Calculated properties

According to hybrid DFT (HSE06), RbGeIO6 [P312, trigonal] has an electronic permittivity of 2.79, a refractive index of 1.67, a birefringence of 0.212, a reflectance below the gap of 0.063 and an electronic polarisability of 12.6 Å³ per formula unit.

According to r2SCAN+U and HSE06, thortveitite-type Mn2As2O7 (remark: has imaginary modes) has an electronic permittivity of 3.25, a refractive index of 1.80, a birefringence of 0.029, a reflectance below the gap of 0.082, an electronic polarisability of 14.3 Å³ per formula unit and a highest polar longitudinal frequency of 1026 cm-1.

At the r2SCAN+U and HSE06 level, Co3O3(PO4) [R3m, rhombohedral] (remark: has imaginary modes) shows an electronic permittivity of 5.09, a refractive index of 2.26, a birefringence of 0.227, a reflectance below the gap of 0.149, an electronic polarisability of 16.9 Å³ per formula unit and a highest polar longitudinal frequency of 1158 cm-1.

According to r2SCAN+U and HSE06, CrSn(SO4)2 [C2/m] (remark: has imaginary modes) has an electronic permittivity of 3.10, a refractive index of 1.76, a birefringence of 0.027, a reflectance below the gap of 0.076, an electronic polarisability of 15.9 Å³ per formula unit and a highest polar longitudinal frequency of 1285 cm-1.

At the hybrid DFT (HSE06) level, CaTiF6 [Fm-3m, cubic] shows an electronic permittivity of 1.97, a refractive index of 1.40, a birefringence of 0.000, a reflectance below the gap of 0.028 and an electronic polarisability of 8.14 Å³ per formula unit.

At the r2SCAN+U and HSE06 level, serrabrancaite (MnPO4·H2O) shows an electronic permittivity of 3.15, an ionic permittivity of 4.12, a refractive index of 1.77, a birefringence of 0.181, a reflectance below the gap of 0.078 and an electronic polarisability of 8.88 Å³ per formula unit.

At the hybrid DFT (HSE06) level, InBS2 [R-3m, rhombohedral] shows an electronic permittivity of 7.47, a refractive index of 2.73, a birefringence of 0.221, a reflectance below the gap of 0.215 and an electronic polarisability of 13.6 Å³ per formula unit.

According to DFT (r2SCAN), Rb3AuSn4 [Pmmn, orthorhombic] has an electronic permittivity of 9.79, an ionic permittivity of 3.56, a refractive index of 3.13, a birefringence of 1.494, a reflectance below the gap of 0.266 and an electronic polarisability of 56.6 Å³ per formula unit.